First-principles data

GAM predicts that MgZnGa (F-43m, No. 216) (remark: without LO-TO splitting) has a top optical phonon of 221 cm⁻¹.
r2SCAN predicts that Ba2Rh2Si (C2/c) has an energy of formation of -0.54 eV per atom.